Computed values

[r²SCAN with the coupling to phonons] Sc₃Zr₅N₈ (R3̄m): γ (r2SCAN) = 14.62 mJ/(mol K²)
[r²SCAN with the coupling to phonons] Cu₂HfIn (Fm3̄m): γ (r2SCAN) = 3.69 mJ/(mol K²)
[r²SCAN with the coupling to phonons] Hf₂CS MAX phase: γ (r2SCAN) = 1.54 mJ/(mol K²)
[r²SCAN with the coupling to phonons] Hf6Se2S (P-3m1): γ (r2SCAN) = 11.00 mJ/(mol K²)
[r²SCAN with the coupling to phonons] Nb₆C₅H (C2/m): γ (r2SCAN) = 17.02 mJ/(mol K²)
[r²SCAN with the coupling to phonons] Zr₃ZnO (Cmcm): γ (r2SCAN) = 10.65 mJ/(mol K²)
[r²SCAN with the coupling to phonons] Hf₄TeS (P3̄m1): γ (r2SCAN) = 5.84 mJ/(mol K²)
[r²SCAN with the coupling to phonons] Ti2TaAlC2 (P63/mmc): γ (r2SCAN) = 6.53 mJ/(mol K²)
[r²SCAN with the coupling to phonons] Hf₂Nb₂In (P4/nmm): γ (r2SCAN) = 20.18 mJ/(mol K²)
[r²SCAN with the coupling to phonons] Zr₂Nb₇Pb (R3̄m): γ (r2SCAN) = 56.21 mJ/(mol K²)
[r²SCAN with the coupling to phonons] HfTaC₂ (R3̄m): γ (r2SCAN) = 3.95 mJ/(mol K²)
[r²SCAN with the coupling to phonons] Nb₂O₃ (C2/c): γ (r2SCAN) = 3.35 mJ/(mol K²)
[r²SCAN with the coupling to phonons] ZrCu4Ag (F-43m): γ (r2SCAN) = 13.44 mJ/(mol K²)
[r²SCAN with the coupling to phonons] rock-salt HoS: γ (r2SCAN) = 3.38 mJ/(mol K²)